hexagonal lithium decahydrodecaborate (Li2B10H10) [P6422, hexagonal], n-type carriers by HSE06+SOC -> 300 K Seebeck coefficient when doped to 1e+18 carriers per cubic centimeter -631 uV/K, 300 K Seebeck coefficient when doped to 1e+19 carriers per cubic centimeter -433 uV/K, 300 K Seebeck coefficient when doped to 1e+20 carriers per cubic centimeter -237 uV/K, 300 K Seebeck coefficient when doped to 1e+21 carriers per cubic centimeter -65 uV/K
monoclinic disodium trithiocarbonate (Na2CS3) [C2/c, monoclinic], n-type carriers by r2SCAN+SOC -> 300 K Seebeck coefficient when doped to 1e+18 carriers per cubic centimeter -561 uV/K, 300 K Seebeck coefficient when doped to 1e+19 carriers per cubic centimeter -364 uV/K, 300 K Seebeck coefficient when doped to 1e+20 carriers per cubic centimeter -177 uV/K, 300 K Seebeck coefficient when doped to 1e+21 carriers per cubic centimeter -45 uV/K
tetragonal bismuth copper oxytelluride (BiCuOTe) [P4/nmm, tetragonal], n-type carriers by r2SCAN+SOC (remark: The undoped crystal's own electrons and holes change the coefficient by 10 μV/K or more up to 10²⁰ per cm³ at 300 K, up to 10²⁰ at 600 K and up to 10²¹ at 900 K, and the second set's often at heavier doping and lower temperature too. Those values, of which some even have their sign reversed, hang on the overlap, and on giving electrons and holes the same relaxation time. r2SCAN can close a real gap. HSE06 gives these bands a gap of 0.20 eV) -> 300 K Seebeck coefficient when doped to 1e+19 carriers per cubic centimeter -5 uV/K, 300 K Seebeck coefficient when doped to 1e+20 carriers per cubic centimeter -83 uV/K, 300 K Seebeck coefficient when doped to 1e+21 carriers per cubic centimeter -40 uV/K
rhombohedral diniobium trioxide (Nb2O3) [R-3, rhombohedral], n-type carriers by r2SCAN+SOC (remark: The undoped crystal's own electrons and holes change the coefficient by 10 μV/K or more up to 10¹⁹ per cm³ at 300 K, up to 10²¹ at 600 K and up to 10²¹ at 900 K, and the second set's often at heavier doping and lower temperature too. Those values, of which some even have their sign reversed, hang on the gap, and on giving electrons and holes the same relaxation time. r2SCAN usually makes a gap too narrow. HSE06 gives these bands a gap of 0.49 eV; The electrons are so heavy that they may hop rather than move in bands, which the calculation assumes) -> 300 K Seebeck coefficient when doped to 1e+18 carriers per cubic centimeter 217 uV/K, 300 K Seebeck coefficient when doped to 1e+19 carriers per cubic centimeter -374 uV/K, 300 K Seebeck coefficient when doped to 1e+20 carriers per cubic centimeter -375 uV/K, 300 K Seebeck coefficient when doped to 1e+21 carriers per cubic centimeter -174 uV/K
monoclinic PtGe2Te2Se2 [C2/m, monoclinic], holes in the valence band by r2SCAN+SOC (remark: The undoped crystal's own electrons and holes change the coefficient by 10 μV/K or more up to 10¹⁸ per cm³ at 300 K, up to 10¹⁹ at 600 K and up to 10²⁰ at 900 K, and the second set's often at heavier doping and lower temperature too. Those values, of which some even have their sign reversed, hang on the gap, and on giving electrons and holes the same relaxation time. r2SCAN usually makes a gap too narrow. HSE06 gives these bands a gap of 0.40 eV) -> 300 K Seebeck coefficient when doped to 1e+18 carriers per cubic centimeter 209 uV/K, 300 K Seebeck coefficient when doped to 1e+19 carriers per cubic centimeter 291 uV/K, 300 K Seebeck coefficient when doped to 1e+20 carriers per cubic centimeter 134 uV/K, 300 K Seebeck coefficient when doped to 1e+21 carriers per cubic centimeter 35 uV/K
orthorhombic ReCs3O5 [Cmcm, orthorhombic], n-type carriers by r2SCAN+SOC -> 300 K Seebeck coefficient when doped to 1e+18 carriers per cubic centimeter -633 uV/K, 300 K Seebeck coefficient when doped to 1e+19 carriers per cubic centimeter -436 uV/K, 300 K Seebeck coefficient when doped to 1e+20 carriers per cubic centimeter -245 uV/K, 300 K Seebeck coefficient when doped to 1e+21 carriers per cubic centimeter -77 uV/K
La2SiO4Se [Pbcm], holes by r2SCAN+SOC -> 300 K Seebeck coefficient when doped to 1e+18 carriers per cubic centimeter 647 uV/K, 300 K Seebeck coefficient when doped to 1e+19 carriers per cubic centimeter 448 uV/K, 300 K Seebeck coefficient when doped to 1e+20 carriers per cubic centimeter 253 uV/K, 300 K Seebeck coefficient when doped to 1e+21 carriers per cubic centimeter 78 uV/K
tetragonal BeZn3Se4 [I-42m, tetragonal], holes in the valence band by HSE06+SOC -> 300 K Seebeck coefficient when doped to 1e+18 carriers per cubic centimeter 492 uV/K, 300 K Seebeck coefficient when doped to 1e+19 carriers per cubic centimeter 299 uV/K, 300 K Seebeck coefficient when doped to 1e+20 carriers per cubic centimeter 132 uV/K, 300 K Seebeck coefficient when doped to 1e+21 carriers per cubic centimeter 43 uV/K
CuScHfSe4 [Imma], holes by r2SCAN+SOC (remark: The undoped crystal's own electrons and holes change the coefficient by 10 μV/K or more up to 10¹⁹ per cm³ at 300 K, up to 10²⁰ at 600 K and up to 10²⁰ at 900 K, and the second set's often at heavier doping and lower temperature too. Those values, of which some even have their sign reversed, hang on the gap, and on giving electrons and holes the same relaxation time. r2SCAN usually makes a gap too narrow. HSE06 gives these bands a gap of 0.47 eV) -> 300 K Seebeck coefficient when doped to 1e+18 carriers per cubic centimeter -3 uV/K, 300 K Seebeck coefficient when doped to 1e+19 carriers per cubic centimeter 109 uV/K, 300 K Seebeck coefficient when doped to 1e+20 carriers per cubic centimeter 100 uV/K, 300 K Seebeck coefficient when doped to 1e+21 carriers per cubic centimeter 42 uV/K
rhombohedral In2SrP2 [R-3m, rhombohedral], n-type carriers by r2SCAN+SOC (remark: The undoped crystal's own electrons and holes change the coefficient by 10 μV/K or more up to 10¹⁸ per cm³ at 900 K, and the second set's often at heavier doping and lower temperature too. Those values hang on the gap, and on giving electrons and holes the same relaxation time. r2SCAN usually makes a gap too narrow. HSE06 gives these bands a gap of 0.95 eV) -> 300 K Seebeck coefficient when doped to 1e+18 carriers per cubic centimeter -216 uV/K, 300 K Seebeck coefficient when doped to 1e+19 carriers per cubic centimeter -79 uV/K, 300 K Seebeck coefficient when doped to 1e+20 carriers per cubic centimeter -120 uV/K, 300 K Seebeck coefficient when doped to 1e+21 carriers per cubic centimeter -60 uV/K
triclinic MgGe2O5 [P-1, triclinic], n-type carriers by r2SCAN+SOC -> 300 K Seebeck coefficient when doped to 1e+18 carriers per cubic centimeter -355 uV/K, 300 K Seebeck coefficient when doped to 1e+19 carriers per cubic centimeter -170 uV/K, 300 K Seebeck coefficient when doped to 1e+20 carriers per cubic centimeter -48 uV/K
orthorhombic MgSrBaP2 [Cmc21, orthorhombic], n-type carriers by HSE06+SOC -> 300 K Seebeck coefficient when doped to 1e+18 carriers per cubic centimeter -396 uV/K, 300 K Seebeck coefficient when doped to 1e+19 carriers per cubic centimeter -206 uV/K, 300 K Seebeck coefficient when doped to 1e+20 carriers per cubic centimeter -66 uV/K
orthorhombic InHg2CuS4 [Pmn21, orthorhombic], n-type carriers by HSE06+SOC -> 300 K Seebeck coefficient when doped to 1e+18 carriers per cubic centimeter -200 uV/K, 300 K Seebeck coefficient when doped to 1e+19 carriers per cubic centimeter -66 uV/K
AlGeTe [R-3m], electrons by HSE06+SOC -> 300 K Seebeck coefficient when doped to 1e+18 carriers per cubic centimeter -274 uV/K, 300 K Seebeck coefficient when doped to 1e+19 carriers per cubic centimeter -158 uV/K, 300 K Seebeck coefficient when doped to 1e+20 carriers per cubic centimeter -100 uV/K, 300 K Seebeck coefficient when doped to 1e+21 carriers per cubic centimeter -36 uV/K
rhombohedral Al2MgSe4 [R-3m, rhombohedral], holes in the valence band by r2SCAN+SOC -> 300 K Seebeck coefficient when doped to 1e+18 carriers per cubic centimeter 503 uV/K, 300 K Seebeck coefficient when doped to 1e+19 carriers per cubic centimeter 306 uV/K, 300 K Seebeck coefficient when doped to 1e+20 carriers per cubic centimeter 121 uV/K, 300 K Seebeck coefficient when doped to 1e+21 carriers per cubic centimeter 59 uV/K
orthorhombic Cs2Se3 [Cmc21, orthorhombic], holes in the valence band by HSE06+SOC -> 300 K Seebeck coefficient when doped to 1e+18 carriers per cubic centimeter 677 uV/K, 300 K Seebeck coefficient when doped to 1e+19 carriers per cubic centimeter 479 uV/K, 300 K Seebeck coefficient when doped to 1e+20 carriers per cubic centimeter 284 uV/K, 300 K Seebeck coefficient when doped to 1e+21 carriers per cubic centimeter 108 uV/K